DFT results

Compound; Symmetry; System; Theory; Remark; Result
Sr3Ir4In4 (100) surface; I-43m; outermost layer 2 In, subsurface 2 Ir; r²SCAN; -; specific surface energy 1.22 J/m2
GaAl2As3 (10-10) surface; P63mc; 3.5 Å thick film; EV93; -; conduction band minimum below the vacuum level 2.86 eV
amorphous SiTiAlOx (Si:Ti:Al = 88:7:5); -; -; r2SCAN+rVV10; a learned potential made the glass; "specific heat capacity in the harmonic approximation at 500 K 0.957 kJ/(kg K); specific heat capacity in the harmonic approximation at 600 K 1.02 kJ/(kg K)"
Mo3Sb4AsTe2; I4/mmm; wavelength: 2000; HSE06 with independent particles; -; "HSE06 absorption coefficient at 2000 nm 0 per μm; ion-clamped IPA dielectric constant computed on HSE06 bands 19.06"
TaTi2InB; P4/mmm; -; HSE; -; minimum optical phonon frequency ω_min at the Γ point (imaginary modes negative) 115.1 cm⁻¹
tetragonal dimagnesium titanate; -; vacancy on the titanium sublattice (V_Ti), growth conditions giving the lowest defect formation energy; r2SCAN with HSE06 band edges; further charges may be stable; "formation energy (charge -2, Fermi level at VBM) 10.98 eV; formation energy (charge -3, Fermi level at VBM) 13.58 eV; formation energy (charge -4, Fermi level at VBM) 16.91 eV"
tolbachite (copper dichloride); -; -; LDA; -; magnetic moment per atom 0.33 μB/atom
LaScGa2; P4/mmm; -1% [001] uniaxial strain; HSE; -; volume per atom 22.5 Å3/atom
Fe2RhIr6; P-1; -; r²SCAN; -; heat of formation -0.05 eV atom⁻¹
Nb2RuNi; P4/mmm; -; PET-OMat-S (machine-learned potential); -; minimum optical phonon frequency ω_min at the Γ point (imaginary modes negative) 109.2 cm⁻¹
silver(II) sulphate; P-1; +1.5% biaxial strain parallel to (010); HSE; doubtful; theoretical smallest direct gap 1.362 eV
Ta2PtSe7; C2/m; -; r2SCAN with spin–orbit coupling; The undoped crystal's own electrons and holes change the coefficient by 10 μV/K or more up to 10²⁰ per cm³ at 300 K, up to 10²¹ at 600 K and up to 10²¹ at 900 K, and the second set's often at heavier doping and lower temperature too. Those values, of which some even have their sign reversed, hang on the overlap, and on giving electrons and holes the same relaxation time. r2SCAN can close a real gap. HSE06 gives these bands no gap; "intrinsic carrier conc. (T = 300 K) 2.7e+20 cm⁻³; intrinsic carrier conc. (T = 600 K) 2.9e+20 cm⁻³; intrinsic carrier conc. (T = 900 K) 3.4e+20 cm⁻³"
Pd4Au5; I4/mmm; -; r²SCAN; -; "D_calc 15.96 g cm⁻³; formation energy with respect to competing phases 10 meV per atom; cohesive energy 3.82 eV atom⁻¹; electronic density of states at the Fermi level N(E_F) 0.41 per eV per atom"
Ba4ZnSn; C2/c; -; r²SCAN; -; theoretical bandgap 0.00 eV
RbBC; P63/mmc; -; r²SCAN; -; volume per atom 12.8 Å3/atom
stannite Cu2CdSiTe4; I-42m; -1.5% biaxial strain in the (100) plane; r²SCAN; -; volume per atom 27.7 Å3/atom
CuAlSnSe4; I-4; cobalt at the tin position (Co_Sn); DD-RSH-CAM; further charges may be stable; "transition level (2−/0) above E_v 0.73 eV; transition level (2−/0) below E_c 1.25 eV"
C12H16N2O4; P-1; -; r2SCAN+rVV10; -; effective mass of electrons 19.00 m_e
cubic zinc monosulfide; -; silver–chlorine complex (Ag_Zn–Cl_S); HSE; -; "binding energy of the complex for Fermi energy at the valence band edge (energy cost of separating the pair) 0.31 eV; binding energy of the complex for Fermi energy at mid-gap (energy cost of separating the pair) 0.75 eV; binding energy of the complex for Fermi energy at the conduction band edge (energy cost of separating the pair) 0.75 eV; binding energy of the complex for neutral defects (energy cost of separating the pair) 3.53 eV"
SrPb3O4; I4mm; -; r²SCAN; -; minimum optical phonon frequency ω_min at the Γ point (imaginary modes negative) 58.00 cm⁻¹
Li3CaVN3; R-3; -; r²SCAN; -; "average partial charge on lithium by Bader partitioning 0.86 e; average partial charge on calcium by Bader partitioning 1.50 e; average partial charge on vanadium by Bader partitioning 1.48 e; average partial charge on nitrogen by Bader partitioning -1.85 e"
Fm-3m BaS(100) on Fm-3m SrF2(110); -; -; r2SCAN+rVV10; -; "ideal work of separation (W_sep) 0.428 J/m2; minimum interfacial distance 2.85 Å; interface dipole (ID) 0.678 eV"
PbTiO3 (100) (P4mm)/YI3 (0001) (R-3) heterojunction; -; -; r2SCAN+rVV10 with HSE06 band edges; -; "hole barrier from PbTiO3 into YI3 0.99 eV; electron barrier from YI3 into PbTiO3 0.47 eV"
K3CdPu2O9; Cm; -; r2SCAN+U; -; "minimum plutonium–oxygen bond distance d_min 1.94 Å; minimum cadmium–oxygen bond distance d_min 2.25 Å; minimum potassium–oxygen bond distance d_min 2.95 Å"